Simulation summary

| Compound | Space group | Method | Result |
|---|---|---|---|
| trigonal CMoTi | P3m1, No. 156 | DFT (LDA) | unit cell volume (3 atoms) 36.27 Å³; volume per atom 12.09 Å³ |
| Ca3GdAl8 | R3m | PBE+U | unit cell volume (hexagonal axes) 763.6 Å³; number of atoms in the cell 36 |
| TlSe-type InGaTe2 | I4/mcm | DFT (r2SCAN) | conventional cell volume 494.8 Å³; number of formula units Z 4; volume per atom 30.92 Å³ |
| Mo3Ge4Si2 | I4/mmm | DFT (r2SCAN) | unit cell volume (Z = 2) 260.6 Å³; volume per atom 14.48 Å³ |
| monoclinic Ir6Ru | C2/m, No. 12 | DFT (PBEsol) | unit cell volume (14 atoms) 195.5 Å³ |
| B2 NiTi | Pm-3m, No. 221 | DFT (r2SCAN) | volume of the unit cell (2 atoms) 26.86 Å³ |
| trigonal Co3Mg3Sc2 | P-3m1, No. 164 | DFT (r2SCAN) | unit cell volume (Z = 5) 701.6 Å³; volume per atom 17.54 Å³ |
| rhombohedral La2O12S3 | R-3c, No. 167 | DFT (r2SCAN) | unit cell volume (hexagonal axes) 2001 Å³; number of atoms in the cell 102 |
| chalcopyrite CuInTe2 | - | DFT (PBEsol) | cell volume 473.8 Å³; number of atoms in the cell 16 |
| orthorhombic FMgO5PTi | P212121, No. 19 | DFT (PBEsol) | unit cell volume (Z = 4) 385.9 Å³ |
| NaVTe2 | P-3m1 | DFT (PBE) | conventional cell volume (Z = 1) 106.4 Å³ |
| tetragonal BaO3Ti | P4mm, No. 99 | SevenNet-0 (machine-learned potential) | conventional cell volume 67.90 Å³; number of formula units Z 1 |
| Y2Cu3In | Fmmm | DFT (r2SCAN) | cell volume V 970.1 Å³; number of atoms in the cell 48 |
| trigonal Cs6SSeTe2 | P3, No. 143 | DFT (r2SCAN) | conventional cell volume 478.5 Å³; number of formula units Z 1 |
| hexagonal C2NbY | P63/mmc, No. 194 | DFT (r2SCAN) | unit cell volume (Z = 2) 107.9 Å³ |
| tetragonal CuGeH2Nb4 | I422, No. 97 | DFT (PBEsol) | volume of the conventional unit cell (Z = 2) 203.4 Å³ |
| Al2Se5 | I4/m | DFT (PBEsol) | volume of the conventional unit cell (14 atoms) 331.1 Å³ |
| hexagonal B2CaRu3 | P6/mmm, No. 191 | DFT (r2SCAN) | unit cell volume 79.14 Å³; number of formula units Z 1 |
| orthorhombic F4TiTl | Imma, No. 74 | DFT (r2SCAN) | unit-cell volume (Z = 8) 847.7 Å³ |
| tetragonal In8La2Rh | P4/mmm, No. 123 | SevenNet-l3i5 (machine-learned potential) | unit-cell volume 282.5 Å³; number of formula units Z 1 |
| LuAP (AlLuO3) | - | DFT (r2SCAN) | cell volume 198.4 Å³; number of formula units Z 4 |
| Pd3Pb | Pm-3m | DFT (r2SCAN) | volume of the conventional unit cell 67.68 Å³; number of atoms in the cell 4 |
| Cu2AmO2(PO4)2 | C2/m | DFT (r2SCAN) | unit cell volume 392.1 Å³; number of atoms in the cell 30; volume per atom 13.07 Å³ |
| monoclinic Ag3BaCa2O6 | C2/m, No. 12 | DFT (PBEsol) | unit cell volume (24 atoms) 342.7 Å³ |